DFT (r2SCAN) gives orthorhombic TiBiSb [Ima2] an unsigned quadrupole coupling constant (QCC) of Bi of 532 MHz, a highest NQR transition frequency for Bi of 88.2 MHz, an electric field gradient V_zz at Sb of -18.6 ×10²¹ V/m², a η_Q(Sb) of 0.52, an unsigned quadrupole coupling constant (QCC) of Sb of 244 MHz and a highest NQR transition frequency for Sb of 69.8 MHz.
DFT (r2SCAN) gives La2MnZnAs2O2 [P-4m2] (at 300 K) a cubic anharmonic force as a percentage of the harmonic force at classical thermal displacements of 17, a 4ph percentage of the scattering rate of heat-carrying modes of 6 and a percentage contribution of tunneling to thermal conductivity of 1.
DFT (r2SCAN) gives triclinic ordered Hf₀.₂₅Ti₀.₇₅O₂ [P-1] (at 600 kelvin) a cutoff frequency for 50% of the phonon heat transport of 81 cm⁻¹ and a cutoff frequency for 90% of the phonon heat transport of 438 cm⁻¹.
DFT (r2SCAN) gives a (0001)-oriented hexagonal YbCuSi surface [P6₃/mmc] (terminated by a half layer of Yb, with CuSi beneath) a work function of 2.21 eV.
DFT (r2SCAN) gives Ti3Cu2Ga [P4/mmm] a distance between the nearest titanium and copper atoms of 2.69 Å and a shortest Ga–Ga distance of 2.79 Å.
DFT (r2SCAN) predicts that La2Ni7 [P63/mmc] has a width of the hyperbolic frequency range of 0.00 eV and an average interband dielectric loss factor ε″ over the 800–2500 nm band of 49.
r2SCAN+SOC predicts that negative charge carriers (e⁻) in cubic Ag₂CrO₄ [Fd-3m] (remark: The undoped crystal's own electrons and holes change the coefficient by 10 μV/K or more up to 10¹⁸ per cm³ at 900 K, and the second set's often at heavier doping and lower temperature too. Those values hang on the gap, and on giving electrons and holes the same relaxation time. r2SCAN usually makes a gap too narrow. HSE06 gives these bands a gap of 2.42 eV) has a thermopower at 900 K for a doping level of 1e+18 cm⁻³ of -808 μV K⁻¹, a thermopower at 900 K for a doping level of 1e+19 cm⁻³ of -652 μV K⁻¹, a thermopower at 900 K for a doping level of 1e+20 cm⁻³ of -454 μV K⁻¹ and a thermopower at 900 K for a doping level of 1e+21 cm⁻³ of -255 μV K⁻¹.
r2SCAN+rVV10 gives orthorhombic Sr₅Ca₅Bi₆ [Amm2] a number of interstitial electrons per formula unit of 0.61.
hybrid DFT (HSE06) predicts that monoclinic Tl₃NdPm₂Te₆ [C2/m] (remark: 4f levels left out) has a computed smallest direct gap of 1.80 eV, a computed E_g^SOC of 0.81 eV and a computed minimum vertical band gap in the presence of SOC of 1.63 eV.
DFT (r2SCAN) gives the (10-11) surface of ZrRu2 [P63/mmc] a work function of 3.70 eV.
r2SCAN+SOC gives electrons in Sr3B2S6 [C2/c] a thermopower at 300 K for a doping level of 1e+18 cm⁻³ of -635 μV K⁻¹, a thermopower at 300 K for a doping level of 1e+19 cm⁻³ of -438 μV K⁻¹, a thermopower at 300 K for a doping level of 1e+20 cm⁻³ of -247 μV K⁻¹ and a thermopower at 300 K for a doping level of 1e+21 cm⁻³ of -81 μV K⁻¹.
DFT-PBEsol predicts that CuTlTe2 [P-4m2] has a bulk modulus K of 46 GPa.
DFT (r2SCAN) gives Rb8ZrMo6O24 [C2/m] an E_hull of 0.0 meV per atom, a cohesive energy E_c of 5.29 eV per atom and a ρ_calc of 4.03 g/cm^3.
DFT (r2SCAN) predicts that trigonal Rb₃Tm(BO₃)₂ [P-3m1] (remark: 4f levels left out) has an E_hull of 0.0 meV per atom and a ρ_calc of 4.78 g/cm^3.
r2SCAN+U shifted to the HSE06 gap gives tetragonal Cs₃MoF₇ [P4/mbm] a computed absorption onset energy minus bandgap of 3.20 eV, a lowest photon energy with direct absorption coefficient α_dir ≥ 10 μm⁻¹ of 6.05 eV, an optical absorption coefficient for vertical transitions at a wavelength of 589 nm of 0.00 per μm and a photovoltaic efficiency limit of a 0.5 μm film from direct optical transitions of 0.1 %.
DFT (r2SCAN) gives TaFeNi14 [P4/mmm] a computed energy gap of 0.00 eV.
DFT (r2SCAN) gives hexagonal Zr₂PtAl₃ [P6₃/mmc] a computed energy gap of 0.00 eV.
hybrid DFT (HSE06) gives tetragonal LaCo₂Zn₂ [I4/mmm] (remark: doubtful: a missing or small moment may come from starting with too little spin, or none) a formation energy per atom of 0.21 eV per atom.
r2SCAN+rVV10 with HSE06 band edges predicts that a film of tetragonal Ba₂HfS₄(001) on trigonal CdAs₂O₆(10-12) has a valence band offset ΔE_v (positive if lower in CdAs₂O₆) of 1.83 eV and a conduction band offset ΔE_c (positive if lower in CdAs₂O₆) of -0.77 eV.
DFT (r2SCAN) gives orthorhombic Ca₂LaRh [Cmcm] a mean atomic volume of 31.9 Å³/atom.
DFT-PBEsol predicts that InGaBP3 [P3m1] has a min. optical phonon freq. at Γ (imag. as negative) of 55.01 cm⁻¹, an average lattice thermal conductivity at 300 K of 8.548 W/m-K, a phonon thermal conductivity perpendicular to the c-axis at 300 K of 8.785 W/m-K, a c-axis component of the lattice thermal conductivity tensor at 300 K of 8.074 W/m-K and an average κ_L at 300 K (isotopically pure) of 8.642 W/m-K.
DFT (r2SCAN) gives tetragonal Pd₅AgSb [P4/mmm] a per-atom electron population of the occupied Sb(5p) states of 3.1 and a normalized first moment of the occupied Sb 5p projected density of states about E_F of -4.35 eV.
hybrid DFT (HSE06) gives N substituting for S in monoclinic BiGaIr₂S₆ [P2₁/m] (2e site (0.05, 0.25, 0.8)) a (0/-1) charge transition level above the VBM of 0.16 eV and a (0/-1) charge transition level below the CBM of 1.48 eV.
DFT (r2SCAN) gives orthorhombic ScCu₂Zn₁₀ [Fmmm] a bulk modulus K of 105 GPa.